Computed values

compound, symmetry, case, functional, result
cubic SrW4O12, "Im-3m, no. 229", -, PBEsol, mass per unit volume 7.45 g/cc; formation energy with respect to competing phases -12 meV atom⁻¹; N(EF) 0.16 per eV per atom
C10H10N2O6, P21/c, -, r2SCAN+rVV10, average Bader volume per C atom 7.5 Å^3; average Bader volume per H atom 4.2 Å^3; average Bader volume per O atom 16.8 Å^3; average Bader volume per N atom 13.0 Å^3
tetragonal RbMg4As3, "P4/mmm, no. 123", -, LDA, formation enthalpy -0.64 eV per atom
Na2AgNiBr6, P1, -, r2SCAN+U+rVV10 shifted to the HSE06 gap, refractive index at 589 nm in a direction 25° from the a axis 1.23; principal refractive index at 589 nm (axis inclined 7° to c) 1.73; index of refraction at 61° to the b-axis for a wavelength of 589 nm 1.88
tetragonal SrPd8Ga4, "I4/mmm, no. 139", -, r²SCAN, Pd 4d PDOS per atom integrated over occupied states 9.4; normalized first moment of the occupied Pd 4d projected density of states about EF -2.98 eV; Ga 4s PDOS per atom integrated over occupied states 1.1; normalized first moment of the occupied Ga 4s projected density of states about EF -7.30 eV; Ga 4p PDOS per atom integrated over occupied states 2.2; normalized first moment of the occupied Ga 4p projected density of states about EF -3.87 eV
orthorhombic RhGa2, "Cmcm, no. 63", -, r²SCAN, atomic volume 15.1 Å³ per atom
orthorhombic La6Zn2Ga, "Fmmm, no. 69", -, r²SCAN, Ga 4s PDOS per atom integrated over occupied states 1.2; normalized first moment of the occupied Ga 4s projected density of states about EF -6.01 eV; Ga 4p PDOS per atom integrated over occupied states 2.0; normalized first moment of the occupied Ga 4p projected density of states about EF -1.52 eV
tetragonal Mg5Se2Te3, "I-4m2, no. 119", -, r²SCAN, lowest optical phonon frequency at Γ (imaginary shown as negative) 42.52 1/cm; average high-frequency dielectric constant 4.738; directionally averaged long-wavelength refractive index 2.177; refractive index difference ne − no 0.003
YAg2Al2, I4/mmm, -, r²SCAN, imaginary dielectric function ε2 (interband only) at 0.5 eV 29; imaginary dielectric function ε2 (interband only) at 0.75 eV 24; imaginary dielectric function ε2 (interband only) at 1 eV 28; imaginary dielectric function ε2 (interband only) at 1.25 eV 16; imaginary dielectric function ε2 (interband only) at 1.5 eV 14; imaginary dielectric function ε2 (interband only) at 2 eV 9.5
LaRh6In5, Cmmm, "neutral Rh vacancy (14-fold site), 36-atom cell, from the pure elements", PET-OMAD-S (machine-learned potential), ΔEf 0.71 eV
orthorhombic IO2F, "P2_12_12_1, no. 19", -, r²SCAN, powder d_eff 5.91 pm/V; max. d_SHG (all polarizations parallel) 8.07 pm/V; Miller's ratio 0.196 pm/V
monoclinic Y5Sc, "Cm, no. 8", -, r²SCAN, distance between nearest yttrium atoms 3.49 angstrom; nearest-neighbour Y–Sc distance 3.50 angstrom